DFT results

- Ca₂PtAu in #225: r2SCAN meta-GGA Im ε_inter at ħω = 3 eV 6.5, Im ε_inter at ħω = 5 eV 4.1
- Gd₂BiO₂ in #139, (001) in-plane biaxial strain of +1%: GGA-PBEsol out-of-plane strain ε⊥ for the (001) orientation -0.700 %
- Cs2Rb2ZnBi2 in R-3m: r²SCAN+rVV10 shifted to the HSE06 gap no(589 nm) 2.71, refractive index at 589 nm for light polarized along c 4.43
- Ti₂PSe₂ in #166: r²SCAN+rVV10 C11 165 GPa, C12 40.4 GPa, C13 19.7 GPa, C33 58.8 GPa, C44 18.0 GPa, C14 -6.2 GPa